Simulation summary

compound  space group  case  functional  cleavage energy E_cl [J m-2]
alpha-GeSe  Pnma  ultrathin sheet, 1-layer slab  DFT (LDA)  0.43
Ga2TeS  R3m  sheet, 4 layers  r²SCAN+D3(BJ)  0.32
Sb2Se2Te  R-3m  ultrathin sheet, 2-layer stack  MACE-MPA-0+D3(BJ) (machine-learned potential)  0.44
CuTe2Cl  P21/c  ultrathin sheet, 1-layer slab  PET-OMat-S+D3(BJ) (machine-learned potential)  0.46
3R-MoSe2  R3m  ultrathin sheet, 3-layer stack  PBE+D3(BJ)  0.58
WNbTe4  Cm  ultrathin sheet, 1-layer slab  PBE+D3(BJ)  0.68
hexagonal MoTe2  -  ultrathin sheet, 4-layer stack  rev-vdW-DF2  0.35
3R-MoS2  R3m  ultrathin sheet, 1-layer slab  rVV10  0.47